r²SCAN run on Ca2Pt3AgGa4 (space group P-4m2) finished: plasma frequency = 4.73 eV, rms Fermi velocity = 5.79 ×10⁵ m/s, resistivity times mean free path = 13.3 ×10⁻¹⁶ Ω m², lowest plasma frequency = 3.74 eV, highest plasma frequency = 5.16 eV, resistivity times mean free path along best axis = 10.9 ×10⁻¹⁶ Ω m²
r²SCAN run on monoclinic As4Cu2Hf2Pd2Zr (space group Pm, monoclinic) finished: plasma frequency = 2.27 eV, rms Fermi velocity = 3.09 ×10⁵ m/s, resistivity times mean free path = 31.1 ×10⁻¹⁶ Ω m², lowest plasma frequency = 2.09 eV, highest plasma frequency = 2.55 eV, resistivity times mean free path along best axis = 26.7 ×10⁻¹⁶ Ω m²
r2SCAN+rVV10 run on orthorhombic cesium calcium indium antimonide Cs2CaInSb2 (space group Ibam, orthorhombic) finished: plasma frequency = 1.85 eV, rms Fermi velocity = 4.82 ×10⁵ m/s, resistivity times mean free path = 70.1 ×10⁻¹⁶ Ω m², lowest plasma frequency = 0.42 eV, highest plasma frequency = 2.68 eV, resistivity times mean free path along best axis = 34.6 ×10⁻¹⁶ Ω m²
r²SCAN run on hexagonal Y-Mg-Ir-Ga compound Y3Mg3Ir2Ga (space group P-62m, hexagonal) finished: plasma frequency = 3.39 eV, rms Fermi velocity = 4.47 ×10⁵ m/s, resistivity times mean free path = 20.2 ×10⁻¹⁶ Ω m², lowest plasma frequency = 2.67 eV, highest plasma frequency = 4.50 eV, resistivity times mean free path along best axis = 11.4 ×10⁻¹⁶ Ω m²
r²SCAN run on tetragonal La-Ni-Pt-Ga compound La2NiPt4Ga3 (space group P-4m2, tetragonal) finished: plasma frequency = 3.31 eV, rms Fermi velocity = 3.97 ×10⁵ m/s, resistivity times mean free path = 18.9 ×10⁻¹⁶ Ω m², lowest plasma frequency = 2.51 eV, highest plasma frequency = 3.65 eV, resistivity times mean free path along best axis = 15.6 ×10⁻¹⁶ Ω m²
r²SCAN run on rhombohedral manganese rhodium nitride Mn2RhN (space group R3m, rhombohedral) finished: plasma frequency = 3.77 eV, rms Fermi velocity = 3.60 ×10⁵ m/s, resistivity times mean free path = 13.2 ×10⁻¹⁶ Ω m², lowest plasma frequency = 3.72 eV, highest plasma frequency = 3.80 eV, resistivity times mean free path along best axis = 12.5 ×10⁻¹⁶ Ω m²
r²SCAN run on Zr5Ag (space group P4/mmm) finished: plasma frequency = 3.67 eV, rms Fermi velocity = 3.25 ×10⁵ m/s, resistivity times mean free path = 13.2 ×10⁻¹⁶ Ω m², lowest plasma frequency = 2.69 eV, highest plasma frequency = 4.07 eV, resistivity times mean free path along best axis = 10.6 ×10⁻¹⁶ Ω m²
r²SCAN run on Sc2CoNi (space group P4/mmm) finished: plasma frequency = 5.30 eV, rms Fermi velocity = 6.23 ×10⁵ m/s, resistivity times mean free path = 11.2 ×10⁻¹⁶ Ω m², lowest plasma frequency = 4.91 eV, highest plasma frequency = 5.48 eV, resistivity times mean free path along best axis = 10.2 ×10⁻¹⁶ Ω m²
r²SCAN run on orthorhombic Co-Ir compound CoIr5 (space group Amm2, orthorhombic) finished: plasma frequency = 5.12 eV, rms Fermi velocity = 3.69 ×10⁵ m/s, resistivity times mean free path = 8.06 ×10⁻¹⁶ Ω m², lowest plasma frequency = 3.66 eV, highest plasma frequency = 6.60 eV, resistivity times mean free path along best axis = 5.37 ×10⁻¹⁶ Ω m²
r²SCAN run on orthorhombic Ca-Pt-Au compound Ca7Pt2Au2 (space group Imm2, orthorhombic) finished: plasma frequency = 3.10 eV, rms Fermi velocity = 4.95 ×10⁵ m/s, resistivity times mean free path = 26.3 ×10⁻¹⁶ Ω m², lowest plasma frequency = 3.05 eV, highest plasma frequency = 3.18 eV, resistivity times mean free path along best axis = 25.2 ×10⁻¹⁶ Ω m²
r²SCAN run on trigonal AsH2Np2Se (space group P-3m1, trigonal) finished: plasma frequency = 1.57 eV, rms Fermi velocity = 1.62 ×10⁵ m/s, resistivity times mean free path = 34.4 ×10⁻¹⁶ Ω m², lowest plasma frequency = 1.17 eV, highest plasma frequency = 1.73 eV, resistivity times mean free path along best axis = 28.9 ×10⁻¹⁶ Ω m²
r²SCAN run on tetragonal Ni-Pd-Au compound NiPdAu2 (space group P4/mmm, tetragonal) finished: plasma frequency = 3.89 eV, rms Fermi velocity = 3.66 ×10⁵ m/s, resistivity times mean free path = 13.7 ×10⁻¹⁶ Ω m², lowest plasma frequency = 3.18 eV, highest plasma frequency = 4.20 eV, resistivity times mean free path along best axis = 11.6 ×10⁻¹⁶ Ω m²
r²SCAN run on tetragonal Ta-Mo-Au compound Ta3Mo2Au (space group P4/mmm, tetragonal) finished: plasma frequency = 4.54 eV, rms Fermi velocity = 3.74 ×10⁵ m/s, resistivity times mean free path = 10.1 ×10⁻¹⁶ Ω m², lowest plasma frequency = 4.35 eV, highest plasma frequency = 4.88 eV, resistivity times mean free path along best axis = 9.95 ×10⁻¹⁶ Ω m²
r²SCAN run on Sr4PtIn (space group C2/c) finished: plasma frequency = 2.26 eV, rms Fermi velocity = 3.38 ×10⁵ m/s, resistivity times mean free path = 35.1 ×10⁻¹⁶ Ω m², lowest plasma frequency = 2.08 eV, highest plasma frequency = 2.49 eV, resistivity times mean free path along best axis = 31.7 ×10⁻¹⁶ Ω m²
r²SCAN run on Ag2AuF8 (space group C2/m) finished: plasma frequency = 2.08 eV, rms Fermi velocity = 3.52 ×10⁵ m/s, resistivity times mean free path = 40.3 ×10⁻¹⁶ Ω m², lowest plasma frequency = 0.91 eV, highest plasma frequency = 3.11 eV, resistivity times mean free path along best axis = 19.1 ×10⁻¹⁶ Ω m²
r²SCAN run on Sc4GeSiN2 (space group P-6m2) finished: plasma frequency = 3.98 eV, rms Fermi velocity = 5.91 ×10⁵ m/s, resistivity times mean free path = 19.4 ×10⁻¹⁶ Ω m², lowest plasma frequency = 1.64 eV, highest plasma frequency = 4.74 eV, resistivity times mean free path along best axis = 13.9 ×10⁻¹⁶ Ω m²
r²SCAN run on trigonal Hf-Au-Zn compound Hf2AuZn6 (space group P-3m1, trigonal) finished: plasma frequency = 4.37 eV, rms Fermi velocity = 4.77 ×10⁵ m/s, resistivity times mean free path = 13.1 ×10⁻¹⁶ Ω m², lowest plasma frequency = 4.27 eV, highest plasma frequency = 4.55 eV, resistivity times mean free path along best axis = 12.1 ×10⁻¹⁶ Ω m²
r²SCAN run on tetragonal Ca-Au-Cd compound CaAu4Cd2 (space group I4/mmm, tetragonal) finished: plasma frequency = 5.49 eV, rms Fermi velocity = 8.90 ×10⁵ m/s, resistivity times mean free path = 16.5 ×10⁻¹⁶ Ω m², lowest plasma frequency = 5.21 eV, highest plasma frequency = 5.62 eV, resistivity times mean free path along best axis = 15.7 ×10⁻¹⁶ Ω m²
r²SCAN run on orthorhombic Zr-Ti-Nb compound ZrTi5Nb2 (space group Fmm2, orthorhombic) finished: plasma frequency = 3.07 eV, rms Fermi velocity = 2.63 ×10⁵ m/s, resistivity times mean free path = 14.5 ×10⁻¹⁶ Ω m², lowest plasma frequency = 2.71 eV, highest plasma frequency = 3.60 eV, resistivity times mean free path along best axis = 10.8 ×10⁻¹⁶ Ω m²
r²SCAN run on tetragonal Zr-Ru-Al compound ZrRu4Al3 (space group P4/mmm, tetragonal) finished: plasma frequency = 4.91 eV, rms Fermi velocity = 4.22 ×10⁵ m/s, resistivity times mean free path = 9.35 ×10⁻¹⁶ Ω m², lowest plasma frequency = 4.85 eV, highest plasma frequency = 4.95 eV, resistivity times mean free path along best axis = 8.59 ×10⁻¹⁶ Ω m²
r²SCAN run on ScAg2Zn2 (space group Cm) finished: plasma frequency = 4.59 eV, rms Fermi velocity = 6.78 ×10⁵ m/s, resistivity times mean free path = 16.6 ×10⁻¹⁶ Ω m², lowest plasma frequency = 4.19 eV, highest plasma frequency = 4.78 eV, resistivity times mean free path along best axis = 15.1 ×10⁻¹⁶ Ω m²
r²SCAN run on monoclinic Hf-Ti-Pd compound HfTiPd4 (space group C2/m, monoclinic) finished: plasma frequency = 4.36 eV, rms Fermi velocity = 4.90 ×10⁵ m/s, resistivity times mean free path = 13.8 ×10⁻¹⁶ Ω m², lowest plasma frequency = 3.69 eV, highest plasma frequency = 4.97 eV, resistivity times mean free path along best axis = 10.2 ×10⁻¹⁶ Ω m²
r²SCAN run on SrAg3Au9 (space group C2/m) finished: plasma frequency = 5.13 eV, rms Fermi velocity = 9.29 ×10⁵ m/s, resistivity times mean free path = 18.1 ×10⁻¹⁶ Ω m², lowest plasma frequency = 4.81 eV, highest plasma frequency = 5.30 eV, resistivity times mean free path along best axis = 17.0 ×10⁻¹⁶ Ω m²
r²SCAN run on orthorhombic niobium nitride Nb2N3 (space group Pnma, orthorhombic) finished: plasma frequency = 2.62 eV, rms Fermi velocity = 3.35 ×10⁵ m/s, resistivity times mean free path = 25.2 ×10⁻¹⁶ Ω m², lowest plasma frequency = 1.68 eV, highest plasma frequency = 3.54 eV, resistivity times mean free path along best axis = 13.8 ×10⁻¹⁶ Ω m²
r2SCAN+rVV10 run on LaSbTe (space group Pnma) finished: plasma frequency = 0.63 eV, rms Fermi velocity = 3.50 ×10⁵ m/s, resistivity times mean free path = 559 ×10⁻¹⁶ Ω m², lowest plasma frequency = 0.34 eV, highest plasma frequency = 0.81 eV, resistivity times mean free path along best axis = 405 ×10⁻¹⁶ Ω m²
r²SCAN run on hexagonal titanium rhodium germanide TiRh3Ge2 (space group P63/mmc, hexagonal) finished: plasma frequency = 3.25 eV, rms Fermi velocity = 3.74 ×10⁵ m/s, resistivity times mean free path = 19.2 ×10⁻¹⁶ Ω m², lowest plasma frequency = 1.93 eV, highest plasma frequency = 3.74 eV, resistivity times mean free path along best axis = 15.1 ×10⁻¹⁶ Ω m²
r²SCAN run on tetragonal Ca-Y-Ag compound CaY2Ag3 (space group P4/mmm, tetragonal) finished: plasma frequency = 4.77 eV, rms Fermi velocity = 5.97 ×10⁵ m/s, resistivity times mean free path = 13.8 ×10⁻¹⁶ Ω m², lowest plasma frequency = 4.21 eV, highest plasma frequency = 5.04 eV, resistivity times mean free path along best axis = 12.5 ×10⁻¹⁶ Ω m²
r²SCAN run on monoclinic Ti-Ni-Pd compound TiNiPd (space group C2/m, monoclinic) finished: plasma frequency = 3.64 eV, rms Fermi velocity = 3.66 ×10⁵ m/s, resistivity times mean free path = 15.2 ×10⁻¹⁶ Ω m², lowest plasma frequency = 3.27 eV, highest plasma frequency = 4.13 eV, resistivity times mean free path along best axis = 12.0 ×10⁻¹⁶ Ω m²
r²SCAN run on tetragonal zirconium gold arsenide Zr4AuAs (space group P4/mcc, tetragonal) finished: plasma frequency = 3.20 eV, rms Fermi velocity = 3.37 ×10⁵ m/s, resistivity times mean free path = 18.1 ×10⁻¹⁶ Ω m², lowest plasma frequency = 2.59 eV, highest plasma frequency = 4.16 eV, resistivity times mean free path along best axis = 12.9 ×10⁻¹⁶ Ω m²
r²SCAN run on rhombohedral bismuth iridium sulfide BiIrS2 (space group R-3m, rhombohedral) finished: plasma frequency = 4.65 eV, rms Fermi velocity = 11.1 ×10⁵ m/s, resistivity times mean free path = 25.7 ×10⁻¹⁶ Ω m², lowest plasma frequency = 0.54 eV, highest plasma frequency = 5.68 eV, resistivity times mean free path along best axis = 17.2 ×10⁻¹⁶ Ω m²
r²SCAN run on monoclinic Sc-Pd-Al compound Sc2Pd3Al9 (space group C2/c, monoclinic) finished: plasma frequency = 1.69 eV, rms Fermi velocity = 2.36 ×10⁵ m/s, resistivity times mean free path = 44.4 ×10⁻¹⁶ Ω m², lowest plasma frequency = 1.56 eV, highest plasma frequency = 1.86 eV, resistivity times mean free path along best axis = 37.1 ×10⁻¹⁶ Ω m²
r²SCAN run on LaSc4Ag5 (space group P4/mmm) finished: plasma frequency = 4.40 eV, rms Fermi velocity = 4.83 ×10⁵ m/s, resistivity times mean free path = 12.7 ×10⁻¹⁶ Ω m², lowest plasma frequency = 2.94 eV, highest plasma frequency = 4.98 eV, resistivity times mean free path along best axis = 10.0 ×10⁻¹⁶ Ω m²